SrPt2AlSn [P21/m] / r²SCAN / DOS(E_F) 0.56 per eV per atom
Ir5MoTa4 [P4/mmm] / r²SCAN / DOS(E_F) 0.70 per eV per atom
AsBi12O20 [I23] / r²SCAN / DOS(E_F) 0.17 per eV per atom
Cs3Ag2NiCl9 [P-3m1] / r2SCAN+U+rVV10 / DOS(E_F) 0.27 per eV per atom
Fe5GaPt6 [Immm] / r²SCAN / DOS(E_F) 0.46 per eV per atom
NiPtSr2 [Amm2] / r²SCAN / DOS(E_F) 0.52 per eV per atom
Au2Pt2Sr5 [Cmce] / r²SCAN / DOS(E_F) 0.43 per eV per atom
As2NiRh3 [Ibam] / r²SCAN / DOS(E_F) 0.44 per eV per atom
Ag3AlMg2 [Cmcm] / r²SCAN / DOS(E_F) 0.27 per eV per atom
Ir6NbZn5 [Cmmm] / r²SCAN / DOS(E_F) 0.32 per eV per atom
NbNi4Pt [F-43m] / r²SCAN / DOS(E_F) 0.51 per eV per atom
Au2Mg2Pd [C2/m] / r²SCAN / DOS(E_F) 0.24 per eV per atom
Ge3La2MgNi4 [P-4m2] / r²SCAN / DOS(E_F) 0.56 per eV per atom
Cu2Pd5Sc [Pbam] / r²SCAN / DOS(E_F) 0.25 per eV per atom
Ag3Ca6Zn [P21/m] / r²SCAN / DOS(E_F) 0.67 per eV per atom
K3NaMn2Cl9 [P-3m1] / r2SCAN+U+rVV10 / DOS(E_F) 0.14 per eV per atom